According to HSE06, ZnSn(BO3)2 [R-3] has a calculated band gap of 5.17 eV. At the r2SCAN level, Hf4Ni7Ge6 [Im-3m] shows a quadrupole coupling size (Ge) of 34.6 MHz and a highest NQR line (Ge) of 5.77 MHz.